First-principles data

ZrPdGe (P21/m) was studied in r2SCAN, where its Bader volume averaged over Zr sites equals 14.4 Å^3, its Bader volume averaged over Pd sites equals 18.6 Å^3 and its Bader volume averaged over Ge sites equals 18.4 Å^3.
Zn$_{3}$Cu$_{2}$Ni$_{4}$ (C2/m, no. 12) was studied in r2SCAN, where its Bader volume averaged over Ni sites equals 11.7 Å^3, its Bader volume averaged over Cu sites equals 11.4 Å^3 and its Bader volume averaged over Zn sites equals 11.1 Å^3.
Within r2SCAN, TcRu3 (P63/mmc) is found to have a Bader volume averaged over Tc sites of 13.1 Å^3 and a Bader volume averaged over Ru sites of 13.8 Å^3.
HfNi6Ge4 (P-6m2) was studied in r2SCAN, where its Bader volume averaged over Hf sites equals 14.1 Å^3, its Bader volume averaged over Ni sites equals 11.9 Å^3 and its Bader volume averaged over Ge sites equals 14.3 Å^3.
Within r2SCAN, Co$_{3}$Dy$_{2}$Si$_{5}$ (C2/c, no. 15) is found to have a Bader volume averaged over Dy sites of 14.9 Å^3, a Bader volume averaged over Co sites of 13.9 Å^3 and a Bader volume averaged over Si sites of 14.8 Å^3.
Within r²SCAN+rVV10, Cd$_{2}$RaSb$_{2}$ (P$\bar{3}$m1, no. 164) is found to have a Bader volume averaged over Ra sites of 33.4 Å^3, a Bader volume averaged over Cd sites of 25.4 Å^3 and a Bader volume averaged over Sb sites of 41.5 Å^3.
Within r²SCAN+rVV10, Ta$_{6}$BaCsCl$_{18}$ (P$\bar{3}$1c, no. 163) is found to have a Bader volume averaged over Cs sites of 38.9 Å^3, a Bader volume averaged over Ba sites of 27.8 Å^3, a Bader volume averaged over Ta sites of 13.6 Å^3 and a Bader volume averaged over Cl sites of 27.9 Å^3.
Within r²SCAN+U, V$_{5}$MgO$_{10}$ (P1, no. 1) is found to have a Bader volume averaged over Mg sites of 4.7 Å^3, a Bader volume averaged over V sites of 7.5 Å^3 and a Bader volume averaged over O sites of 13.4 Å^3.
Within r2SCAN, Co$_{3}$VTi$_{2}$ (P$\bar{3}$m1, no. 164) is found to have a Bader volume averaged over Ti sites of 9.6 Å^3, a Bader volume averaged over V sites of 11.0 Å^3 and a Bader volume averaged over Co sites of 15.7 Å^3.
Within r²SCAN+rVV10, Eu2CdAs2 (Cmc21) is found to have a Bader volume averaged over Eu sites of 21.7 Å^3, a Bader volume averaged over Cd sites of 21.7 Å^3 and a Bader volume averaged over As sites of 34.0 Å^3.
Y6IrSe5 (C2/m) was studied in r2SCAN, where its Bader volume averaged over Y sites equals 16.0 Å^3, its Bader volume averaged over Ir sites equals 37.1 Å^3 and its Bader volume averaged over Se sites equals 32.8 Å^3.
Cs2TiF6 (P-3m1) was studied in r2SCAN, where its Bader volume averaged over Cs sites equals 33.2 Å^3, its Bader volume averaged over Ti sites equals 6.5 Å^3 and its Bader volume averaged over F sites equals 15.5 Å^3.
Within r2SCAN, ZnSrAs$_{2}$ (I4/mmm, no. 139) is found to have a Bader volume averaged over Sr sites of 19.1 Å^3, a Bader volume averaged over Zn sites of 14.1 Å^3 and a Bader volume averaged over As sites of 29.1 Å^3.
Within r2SCAN, fcc Al is found to have a Bader volume averaged over Al sites of 15.9 Å^3.
CaY3Co (C2/m) was studied in r2SCAN, where its Bader volume averaged over Ca sites equals 22.2 Å^3, its Bader volume averaged over Y sites equals 33.0 Å^3 and its Bader volume averaged over Co sites equals 30.7 Å^3.
CeEuCu4Si4 (P4/mmm) was studied in r2SCAN, where its Bader volume averaged over Ce sites equals 19.5 Å^3, its Bader volume averaged over Eu sites equals 17.8 Å^3, its Bader volume averaged over Cu sites equals 14.1 Å^3 and its Bader volume averaged over Si sites equals 17.5 Å^3.
InV$_{4}$C$_{3}$ (P6$_{3}$/mmc, no. 194) was studied in r2SCAN, where its Bader volume averaged over V sites equals 8.7 Å^3, its Bader volume averaged over In sites equals 20.9 Å^3 and its Bader volume averaged over C sites equals 10.7 Å^3.
Within r2SCAN, BiAuAg (F$\bar{4}$3m, no. 216) is found to have a Bader volume averaged over Ag sites of 21.4 Å^3, a Bader volume averaged over Au sites of 23.7 Å^3 and a Bader volume averaged over Bi sites of 27.5 Å^3.
Zn$_{2}$NiLa (Cmcm, no. 63) was studied in r2SCAN, where its Bader volume averaged over La sites equals 22.2 Å^3, its Bader volume averaged over Ni sites equals 16.0 Å^3 and its Bader volume averaged over Zn sites equals 17.7 Å^3.
MnCuRbSe$_{2}$ (I$\bar{4}$m2, no. 119) was studied in r2SCAN, where its Bader volume averaged over Rb sites equals 27.4 Å^3, its Bader volume averaged over Cu sites equals 14.9 Å^3, its Bader volume averaged over Mn sites equals 13.4 Å^3 and its Bader volume averaged over Se sites equals 32.2 Å^3.
Within r2SCAN, Pt$_{3}$FeLa$_{2}$Si$_{4}$ (P$\bar{4}$m2, no. 115) is found to have a Bader volume averaged over La sites of 20.1 Å^3, a Bader volume averaged over Fe sites of 13.9 Å^3, a Bader volume averaged over Pt sites of 23.9 Å^3 and a Bader volume averaged over Si sites of 13.7 Å^3.
Tl2Ca(SeO3)2 (C2/m) was studied in r²SCAN+rVV10, where its Bader volume averaged over Tl sites equals 28.1 Å^3, its Bader volume averaged over Ca sites equals 12.0 Å^3, its Bader volume averaged over Se sites equals 14.9 Å^3 and its Bader volume averaged over O sites equals 15.5 Å^3.
Ni$_{3}$Sr$_{8}$N$_{8}$ (C2/m, no. 12) was studied in r2SCAN, where its Bader volume averaged over Sr sites equals 18.9 Å^3, its Bader volume averaged over Ni sites equals 18.5 Å^3 and its Bader volume averaged over N sites equals 18.4 Å^3.
Ba$_{6}$As$_{3}$P (P2$_{1}$/c, no. 14) was studied in r²SCAN+rVV10, where its Bader volume averaged over Ba sites equals 33.4 Å^3, its Bader volume averaged over As sites equals 51.8 Å^3 and its Bader volume averaged over P sites equals 43.9 Å^3.
Within r²SCAN+rVV10, HfY$_{2}$Rb$_{2}$Se$_{6}$ (C2/m, no. 12) is found to have a Bader volume averaged over Rb sites of 28.9 Å^3, a Bader volume averaged over Y sites of 15.1 Å^3, a Bader volume averaged over Hf sites of 13.4 Å^3 and a Bader volume averaged over Se sites of 37.9 Å^3.
RbVO$_{2}$(SeO$_{4}$)·3H$_{2}$O (P2$_{1}$, no. 4) was studied in r2SCAN, where its Bader volume averaged over Rb sites equals 25.8 Å^3, its Bader volume averaged over V sites equals 6.7 Å^3, its Bader volume averaged over H sites equals 1.9 Å^3, its Bader volume averaged over Se sites equals 8.2 Å^3 and its Bader volume averaged over O sites equals 16.7 Å^3.
double perovskite UMgSr$_{2}$O$_{6}$ was studied in r2SCAN, where its Bader volume averaged over Sr sites equals 16.4 Å^3, its Bader volume averaged over Mg sites equals 4.7 Å^3, its Bader volume averaged over U sites equals 13.7 Å^3 and its Bader volume averaged over O sites equals 14.4 Å^3.
Within r2SCAN, VNb$_{3}$B$_{7}$ (Cmcm, no. 63) is found to have a Bader volume averaged over Nb sites of 12.1 Å^3, a Bader volume averaged over V sites of 7.9 Å^3 and a Bader volume averaged over B sites of 8.3 Å^3.
Within r2SCAN, RaCa$_{2}$C$_{2}$O$_{6}$F$_{2}$ (Cmcm, no. 63) is found to have a Bader volume averaged over Ra sites of 27.7 Å^3, a Bader volume averaged over Ca sites of 11.6 Å^3, a Bader volume averaged over C sites of 2.9 Å^3, a Bader volume averaged over O sites of 14.8 Å^3 and a Bader volume averaged over F sites of 15.7 Å^3.
Within r2SCAN, Rh$_{5}$NiTi$_{6}$ (Immm, no. 71) is found to have a Bader volume averaged over Ti sites of 9.7 Å^3, a Bader volume averaged over Ni sites of 15.5 Å^3 and a Bader volume averaged over Rh sites of 20.1 Å^3.
BiSrNaBr$_{6}$ (P$\bar{3}$1c, no. 163) was studied in r²SCAN+rVV10, where its Bader volume averaged over Na sites equals 10.1 Å^3, its Bader volume averaged over Sr sites equals 19.5 Å^3, its Bader volume averaged over Bi sites equals 21.9 Å^3 and its Bader volume averaged over Br sites equals 42.0 Å^3.
Within r²SCAN+rVV10, C$_{10}$H$_{12}$N$_{2}$O$_{3}$S (P$\bar{1}$, no. 2) is found to have a Bader volume averaged over C sites of 9.4 Å^3, a Bader volume averaged over H sites of 6.0 Å^3, a Bader volume averaged over O sites of 17.8 Å^3, a Bader volume averaged over N sites of 12.3 Å^3 and a Bader volume averaged over S sites of 4.4 Å^3.